{"compound": "anti-CdCl2-type caesium oxide", "method": "r2SCAN+SOC", "undoped conductivity σ divided by scattering time τ at 900 K [×10¹⁸ per Ω m s]": 0.00052}